Computed values

r2SCAN meta-GGA run on Y3Pd2Sn3 (space group Cmcm) finished: mean ε2 over 800–2500 nm (interband only, no Drude term) = 31
r2SCAN meta-GGA run on Ca2Ru5Ga9 (space group I4/mmm) finished: mean ε2 over 800–2500 nm (interband only, no Drude term) = 24
r2SCAN meta-GGA run on La3Zn3Ga2 (space group Cmcm) finished: mean ε2 over 800–2500 nm (interband only, no Drude term) = 39
r2SCAN meta-GGA run on TiIrGa5 (space group P4/mmm) finished: mean ε2 over 800–2500 nm (interband only, no Drude term) = 26
r2SCAN meta-GGA run on ordered SrMg0.5Zn1.5Si2 (space group P-4m2) finished: mean ε2 over 800–2500 nm (interband only, no Drude term) = 11
r2SCAN meta-GGA run on ZrTi2Ga (space group P2/m) finished: mean ε2 over 800–2500 nm (interband only, no Drude term) = 41
r2SCAN meta-GGA run on Ba2Pt6GaSb (space group C2/m) finished: mean ε2 over 800–2500 nm (interband only, no Drude term) = 28